First-principles data

Compound & Space group & Functional & Result \\
\hline
AgCoF$_3$ & P$\bar{1}$ & r2SCAN+U & number of 4d electrons per silver atom in filled states 10; normalized first moment of the occupied Ag 4d projected density of states about the VBM -1.14 eV; number of 3d electrons per cobalt atom in filled states 7.1; normalized first moment of the occupied Co 3d projected density of states about the VBM -2.41 eV; number of 2p electrons per fluorine atom in filled states 5.7; normalized first moment of the occupied F 2p projected density of states about the VBM -4.31 eV \\
Y2Zn3In & Fmmm & r2SCAN & number of 5p electrons per indium atom in filled states 3.1; DOS-weighted average of E − E$_F$ over occupied In 5p states -2.17 eV \\
TiWGe & Pnma & r2SCAN & number of 4p electrons per germanium atom in filled states 3.1; DOS-weighted average of E − E$_F$ over occupied Ge 4p states -4.10 eV \\
WCrIr6 & P4/mmm & r2SCAN & number of 5d electrons per tungsten atom in filled states 4.8; DOS-weighted average of E − E$_F$ over occupied W 5d states -3.96 eV; number of 3d electrons per chromium atom in filled states 4.9; DOS-weighted average of E − E$_F$ over occupied Cr 3d states -2.41 eV; number of 5d electrons per iridium atom in filled states 7.9; DOS-weighted average of E − E$_F$ over occupied Ir 5d states -3.77 eV \\
La$_3$BCCl$_3$ & P2$_1$/m & r2SCAN & number of 2p electrons per carbon atom in filled states 3.1; DOS-weighted average of E − E$_F$ over occupied C 2p states -2.84 eV; number of 3p electrons per chlorine atom in filled states 5.4; DOS-weighted average of E − E$_F$ over occupied Cl 3p states -5.94 eV \\
ScZr3 & Imm2 & r2SCAN & number of 3d electrons per scandium atom in filled states 1.8; DOS-weighted average of E − E$_F$ over occupied Sc 3d states -1.07 eV; number of 4d electrons per zirconium atom in filled states 3.1; DOS-weighted average of E − E$_F$ over occupied Zr 4d states -1.29 eV \\
Chevrel-phase CeMo$_6$Se$_8$ & - & r2SCAN & number of 5d electrons per cerium atom in filled states 1.7; number of 4f electrons per cerium atom in filled states 1.3; DOS-weighted average of E − E$_F$ over occupied Ce 4f states -0.58 eV; number of 4d electrons per molybdenum atom in filled states 5.2; DOS-weighted average of E − E$_F$ over occupied Mo 4d states -2.46 eV; number of 4p electrons per selenium atom in filled states 4.4 \\
LiPbCrO4 & Imma & r2SCAN+U & number of 2p electrons per oxygen atom in filled states 5.0; normalized first moment of the occupied O 2p projected density of states about the VBM -2.82 eV \\
Sr$_2$NiO$_4$ & Fd$\bar{3}$m & r2SCAN+U & number of 3d electrons per nickel atom in filled states 7.8; DOS-weighted average of E − E$_F$ over occupied Ni 3d states -4.31 eV; number of 2p electrons per oxygen atom in filled states 5.1; DOS-weighted average of E − E$_F$ over occupied O 2p states -1.74 eV \\
ordered AgIn$_{0.5}$Ga$_{0.5}$ & R$\bar{3}$m & r2SCAN & number of 4s electrons per gallium atom in filled states 1.4; DOS-weighted average of E − E$_F$ over occupied Ga 4s states -5.91 eV; number of 4p electrons per gallium atom in filled states 2.2; DOS-weighted average of E − E$_F$ over occupied Ga 4p states -3.58 eV \\
AgCuHgGeSe$_4$ & I$\bar{4}$ & r2SCAN+rVV10 & number of 4d electrons per silver atom in filled states 9.8; DOS-weighted average of E − E$_F$ over occupied Ag 4d states -3.71 eV; number of 3d electrons per copper atom in filled states 9.7; DOS-weighted average of E − E$_F$ over occupied Cu 3d states -1.94 eV; number of 5d electrons per mercury atom in filled states 10; DOS-weighted average of E − E$_F$ over occupied Hg 5d states -7.14 eV \\
C32H28CaO14PbS4 & C2/m & r2SCAN+rVV10 & number of 6s electrons per lead atom in filled states 2.0; normalized first moment of the occupied Pb 6s projected density of states about the VBM -5.21 eV; number of 6p electrons per lead atom in filled states 1.0; normalized first moment of the occupied Pb 6p projected density of states about the VBM -2.90 eV; number of 1s electrons per hydrogen atom in filled states 0.7; normalized first moment of the occupied H 1s projected density of states about the VBM -5.87 eV \\
AlVMoO7 & Pnma & r2SCAN & number of 3p electrons per aluminum atom in filled states 0.6; normalized first moment of the occupied Al 3p projected density of states about the VBM -4.37 eV; number of 3d electrons per vanadium atom in filled states 2.9; normalized first moment of the occupied V 3d projected density of states about the VBM -3.17 eV; number of 4d electrons per molybdenum atom in filled states 3.4; normalized first moment of the occupied Mo 4d projected density of states about the VBM -3.87 eV \\
K3Mg2CdCl9 & P-3m1 & r2SCAN+rVV10 & number of 3p electrons per potassium atom in filled states 6.0; normalized first moment of the occupied K 3p projected density of states about the VBM -11.67 eV; number of 4d electrons per cadmium atom in filled states 10; normalized first moment of the occupied Cd 4d projected density of states about the VBM -6.65 eV; number of 3p electrons per chlorine atom in filled states 5.8; normalized first moment of the occupied Cl 3p projected density of states about the VBM -1.37 eV \\
Y$_2$Ti$_4$Si$_3$N$_3$ & C2/c & r2SCAN & number of 4d electrons per yttrium atom in filled states 2.0; DOS-weighted average of E − E$_F$ over occupied Y 4d states -3.15 eV; number of 3d electrons per titanium atom in filled states 2.7; DOS-weighted average of E − E$_F$ over occupied Ti 3d states -2.76 eV; number of 3p electrons per silicon atom in filled states 3.0; DOS-weighted average of E − E$_F$ over occupied Si 3p states -3.87 eV \\
C15H20O4S & P-1 & r2SCAN+rVV10 & number of 2p electrons per carbon atom in filled states 2.9; normalized first moment of the occupied C 2p projected density of states about the VBM -4.42 eV; number of 1s electrons per hydrogen atom in filled states 0.7; normalized first moment of the occupied H 1s projected density of states about the VBM -5.21 eV; number of 2p electrons per oxygen atom in filled states 4.8; normalized first moment of the occupied O 2p projected density of states about the VBM -3.60 eV \\